r2SCAN gives InZr3S (#12) an indium electric field gradient (Vzz) of -11.1 ×10²¹ V/m², a ηQ(In) of 0.96, an In NQCC (absolute value) of 206 MHz, a highest nuclear quadrupole resonance frequency of indium of 31.7 MHz, a sulfur electric field gradient (Vzz) of -1.22 ×10²¹ V/m² and a ηQ(S) of 0.78.
r2SCAN gives V4CSe5 (C2/m) a carbon electric field gradient (Vzz) of -1.74 ×10²¹ V/m² and a ηQ(C) of 0.21.
r2SCAN gives ferroelectric perovskite cadmium titanate (#33) a cadmium electric field gradient (Vzz) of -5.52 ×10²¹ V/m², a ηQ(Cd) of 0.59, a titanium electric field gradient (Vzz) of -0.77 ×10²¹ V/m², a ηQ(Ti) of 0.97, a Ti NQCC (absolute value) of 4.61 MHz and a highest nuclear quadrupole resonance frequency of titanium of 0.888 MHz.
r2SCAN predicts that KAg3MnC6N6 (#149) has a manganese electric field gradient (Vzz) of -0.38 ×10²¹ V/m², a ηQ(Mn) of 0.00, a Mn NQCC (absolute value) of 3.07 MHz, a highest nuclear quadrupole resonance frequency of manganese of 0.921 MHz, a carbon electric field gradient (Vzz) of -6.19 ×10²¹ V/m² and a ηQ(C) of 0.04.
r2SCAN gives AlCu2Sc8 (#12) a copper electric field gradient (Vzz) of -2.61 ×10²¹ V/m², a ηQ(Cu) of 0.67, a Cu NQCC (absolute value) of 13.9 MHz, a highest nuclear quadrupole resonance frequency of copper of 7.44 MHz, an aluminum electric field gradient (Vzz) of -0.51 ×10²¹ V/m² and a ηQ(Al) of 0.86.
r2SCAN+U predicts that Mo5VCu6AgO24 (#1) has a silver electric field gradient (Vzz) of 16.4 ×10²¹ V/m², a ηQ(Ag) of 0.08, a vanadium electric field gradient (Vzz) of -2.21 ×10²¹ V/m², a ηQ(V) of 0.46, a V NQCC (absolute value) of 2.78 MHz and a highest nuclear quadrupole resonance frequency of vanadium of 0.583 MHz.
r2SCAN predicts that beta-lead dioxide has a lead electric field gradient (Vzz) of 12.6 ×10²¹ V/m², a ηQ(Pb) of 0.68, an oxygen electric field gradient (Vzz) of -12.8 ×10²¹ V/m², a ηQ(O) of 0.18, an O NQCC (absolute value) of 7.91 MHz and a highest nuclear quadrupole resonance frequency of oxygen of 2.36 MHz.
r2SCAN predicts that OsNiTi2Sb2 (#122) has a titanium electric field gradient (Vzz) of 3.12 ×10²¹ V/m², a ηQ(Ti) of 0.90, a Ti NQCC (absolute value) of 18.6 MHz, a highest nuclear quadrupole resonance frequency of titanium of 3.64 MHz, a nickel electric field gradient (Vzz) of -0.24 ×10²¹ V/m² and a ηQ(Ni) of 0.00.